Formula; Space group; Case; Theory; Surface electron affinity (semilocal DFT) [eV]; Semilocal ionisation potential IP = E_vac − EV [eV]
Ac6IrO12; R-3; (0001) surface; r2SCAN+rVV10; 4.03; 5.07